Calculated properties

r2SCAN run on a-GeO2/InP (remark: a learned potential made the glass; this method failed its lab check) finished: insulator density = 3.559 g/cm³, insulator's optical permittivity = 2.553
r2SCAN run on a-Si0.7Ho0.3O1.85/GaN (remark: a learned potential made the glass) finished: insulator density = 3.968 g/cm³, insulator's optical permittivity = 2.532